{"compound": "NiPY", "space_group": "P63/mmc", "method": "PBEsol", "lowest zone-centre optic mode frequency (negative when imaginary) [cm⁻¹]": 128.4}
{"compound": "F6RbScSn", "space_group": "P1", "method": "PBEsol", "lowest zone-centre optic mode frequency (negative when imaginary) [cm⁻¹]": 22.21, "ε∞ (isotropic average)": 2.526, "mean long-wavelength refractive index": 1.589}
{"compound": "ordered Mg0.5Hg0.5S", "space_group": "P-4m2", "system": "-2% strain applied along the [100] axis", "method": "PBEsol", "lowest zone-centre optic mode frequency (negative when imaginary) [cm⁻¹]": 48.30}
{"compound": "AsHgSbSn", "space_group": "I212121", "method": "r2SCAN", "lowest zone-centre optic mode frequency (negative when imaginary) [cm⁻¹]": 13.41}
{"compound": "AlInLa2O2Sr4", "space_group": "I4/mmm", "method": "HSE06", "lowest zone-centre optic mode frequency (negative when imaginary) [cm⁻¹]": -35.00}
{"compound": "BeZn3Te4", "space_group": "P-43m", "system": "+0.75% biaxial strain in the (111) plane", "method": "PBEsol", "lowest zone-centre optic mode frequency (negative when imaginary) [cm⁻¹]": 60.33, "ε∞ (isotropic average)": 8.623, "mean long-wavelength refractive index": 2.937, "extraordinary minus ordinary refractive index": -0.015}
{"compound": "rhombohedral graphite (C)", "space_group": "R-3m", "system": "-1.6% biaxial strain in the (0001) plane", "method": "r²SCAN+rVV10", "lowest zone-centre optic mode frequency (negative when imaginary) [cm⁻¹]": 874.4}
{"compound": "NiRhSi2", "space_group": "P4mm", "method": "PBEsol", "lowest zone-centre optic mode frequency (negative when imaginary) [cm⁻¹]": 165.0}